First-principles data

YPd₃Al₂ in P6/mmm, no. 191 by r²SCAN -> R(450 nm) 41 %, R(550 nm) 59 %, R(633 nm) 62 %, R(650 nm) 62 %
Mg₁₆Al₁₂S in R3m, no. 160 by r²SCAN -> density of electronic states at εF 0.34 per eV per atom
KCdAs in P4/nmm by vdW-DF3-opt2 (remark: doubtful: it includes the strain energy of another functional's geometry) -> heat of formation -0.45 eV atom⁻¹
HfSe₂/CdPSe₃ van der Waals heterostructure by r2SCAN+rVV10 -> interlayer binding energy 13.2 meV Å⁻², interface spacing 3.49 angstrom, interface dipole Δ 0.0750 eV